DFT results

We ran HSE06+SOC on holes in Sr3In4Pb (space group Cmcm) and found that its Seebeck coefficient at 300 K (doping 1e+18 per cm³) is 2 μV/K, its Seebeck coefficient at 300 K (doping 1e+19 per cm³) is 2 μV/K, its Seebeck coefficient at 300 K (doping 1e+20 per cm³) is 3 μV/K and its Seebeck coefficient at 300 K (doping 1e+21 per cm³) is 12 μV/K. When conduction-band electrons in YInWO₆ (space group #102) is calculated with HSE06+SOC, the Seebeck coefficient at 300 K (doping 1e+18 per cm³) is -658 μV/K, the Seebeck coefficient at 300 K (doping 1e+19 per cm³) is -460 μV/K, the Seebeck coefficient at 300 K (doping 1e+20 per cm³) is -264 μV/K and the Seebeck coefficient at 300 K (doping 1e+21 per cm³) is -89 μV/K. When mobile holes (h⁺) in cubic spinel ZnIn₂S₄ is calculated with HSE06+SOC, the Seebeck coefficient at 300 K (doping 1e+18 per cm³) is 742 μV/K, the Seebeck coefficient at 300 K (doping 1e+19 per cm³) is 543 μV/K, the Seebeck coefficient at 300 K (doping 1e+20 per cm³) is 345 μV/K and the Seebeck coefficient at 300 K (doping 1e+21 per cm³) is 150 μV/K. We ran r2SCAN+SOC on electrons in Ba2SnSbP (space group P21/m) (remark: The undoped crystal's own electrons and holes change the coefficient by 10 μV/K or more up to 10¹⁸ per cm³ at 300 K, up to 10¹⁹ at 600 K and up to 10²⁰ at 900 K, and the second set's often at heavier doping and lower temperature too. Those values hang on the gap, and on giving electrons and holes the same relaxation time. r2SCAN usually makes a gap too narrow. HSE06 gives these bands a gap of 0.23 eV) and found that its Seebeck coefficient at 300 K (doping 1e+18 per cm³) is -133 μV/K, its Seebeck coefficient at 300 K (doping 1e+19 per cm³) is -151 μV/K and its Seebeck coefficient at 300 K (doping 1e+20 per cm³) is -49 μV/K. We ran r2SCAN+SOC on conduction-band electrons in Ba₃Ge₆O₉N₄ (space group #143) and found that its Seebeck coefficient at 300 K (doping 1e+18 per cm³) is -375 μV/K, its Seebeck coefficient at 300 K (doping 1e+19 per cm³) is -187 μV/K and its Seebeck coefficient at 300 K (doping 1e+20 per cm³) is -57 μV/K. We ran r2SCAN+SOC on conduction-band electrons in Ca₂BiVO₆ (space group #36) (remark: The electrons are so heavy that they may hop rather than move in bands, which the calculation assumes) and found that its Seebeck coefficient at 300 K (doping 1e+18 per cm³) is -754 μV/K, its Seebeck coefficient at 300 K (doping 1e+19 per cm³) is -556 μV/K, its Seebeck coefficient at 300 K (doping 1e+20 per cm³) is -359 μV/K and its Seebeck coefficient at 300 K (doping 1e+21 per cm³) is -170 μV/K. When conduction-band electrons in HfZr₂Ni₄Sb₄ (space group #121) is calculated with r2SCAN+SOC (remark: The undoped crystal's own electrons and holes change the coefficient by 10 μV/K or more up to 10¹⁸ per cm³ at 600 K and up to 10¹⁹ at 900 K, and the second set's often at heavier doping and lower temperature too. Those values hang on the gap, and on giving electrons and holes the same relaxation time. HSE06 gives these bands a gap of 0.82 eV), the Seebeck coefficient at 300 K (doping 1e+18 per cm³) is -573 μV/K, the Seebeck coefficient at 300 K (doping 1e+19 per cm³) is -376 μV/K, the Seebeck coefficient at 300 K (doping 1e+20 per cm³) is -192 μV/K and the Seebeck coefficient at 300 K (doping 1e+21 per cm³) is -57 μV/K. When mobile holes (h⁺) in CaIr₂Ge₂ (space group #139) is calculated with r2SCAN+SOC (remark: The undoped crystal's own electrons and holes change the coefficient by 10 μV/K or more up to 10²¹ per cm³ at 300 K, up to 10²¹ at 600 K and up to 10²¹ at 900 K, and the second set's often at heavier doping and lower temperature too. Those values, of which some even have their sign reversed, hang on the overlap, and on giving electrons and holes the same relaxation time), the Seebeck coefficient at 300 K (doping 1e+18 per cm³) is -1 μV/K, the Seebeck coefficient at 300 K (doping 1e+19 per cm³) is -1 μV/K, the Seebeck coefficient at 300 K (doping 1e+20 per cm³) is -1 μV/K and the Seebeck coefficient at 300 K (doping 1e+21 per cm³) is -1 μV/K. We ran r2SCAN+SOC on conduction-band electrons in MgSnO₃ (space group #140) and found that its Seebeck coefficient at 300 K (doping 1e+18 per cm³) is -322 μV/K, its Seebeck coefficient at 300 K (doping 1e+19 per cm³) is -142 μV/K and its Seebeck coefficient at 300 K (doping 1e+20 per cm³) is -38 μV/K. We ran HSE06+SOC on conduction-band electrons in YAgO₂ (space group #194) and found that its Seebeck coefficient at 300 K (doping 1e+18 per cm³) is -443 μV/K, its Seebeck coefficient at 300 K (doping 1e+19 per cm³) is -250 μV/K and its Seebeck coefficient at 300 K (doping 1e+20 per cm³) is -92 μV/K. We ran r2SCAN+SOC on conduction-band electrons in hexagonal Dy(OH)₃ and found that its Seebeck coefficient at 300 K (doping 1e+18 per cm³) is -422 μV/K, its Seebeck coefficient at 300 K (doping 1e+19 per cm³) is -230 μV/K and its Seebeck coefficient at 300 K (doping 1e+20 per cm³) is -78 μV/K. We ran HSE06+SOC on conduction-band electrons in KY(BH₄)₄ (space group #63) and found that its Seebeck coefficient at 300 K (doping 1e+18 per cm³) is -573 μV/K, its Seebeck coefficient at 300 K (doping 1e+19 per cm³) is -377 μV/K, its Seebeck coefficient at 300 K (doping 1e+20 per cm³) is -193 μV/K and its Seebeck coefficient at 300 K (doping 1e+21 per cm³) is -59 μV/K. We ran HSE06+SOC on electrons in BaLaCuO3 (space group Cmcm) and found that its Seebeck coefficient at 300 K (doping 1e+18 per cm³) is -608 μV/K, its Seebeck coefficient at 300 K (doping 1e+19 per cm³) is -410 μV/K, its Seebeck coefficient at 300 K (doping 1e+20 per cm³) is -212 μV/K and its Seebeck coefficient at 300 K (doping 1e+21 per cm³) is -47 μV/K. When electrons in In2Sn2O7 (space group Fd-3m) is calculated with r2SCAN+SOC, the Seebeck coefficient at 300 K (doping 1e+18 per cm³) is -280 μV/K, the Seebeck coefficient at 300 K (doping 1e+19 per cm³) is -111 μV/K and the Seebeck coefficient at 300 K (doping 1e+20 per cm³) is -29 μV/K. We ran HSE on conduction-band electrons in NaHoS₂ (space group #166) and found that its Seebeck coefficient at 300 K (doping 1e+18 per cm³) is -529 μV/K, its Seebeck coefficient at 300 K (doping 1e+19 per cm³) is -332 μV/K, its Seebeck coefficient at 300 K (doping 1e+20 per cm³) is -151 μV/K and its Seebeck coefficient at 300 K (doping 1e+21 per cm³) is -41 μV/K. We ran HSE06+SOC on mobile holes (h⁺) in LiBa₂GaS₄ (space group #11) and found that its Seebeck coefficient at 300 K (doping 1e+18 per cm³) is 534 μV/K, its Seebeck coefficient at 300 K (doping 1e+19 per cm³) is 338 μV/K, its Seebeck coefficient at 300 K (doping 1e+20 per cm³) is 158 μV/K and its Seebeck coefficient at 300 K (doping 1e+21 per cm³) is 35 μV/K.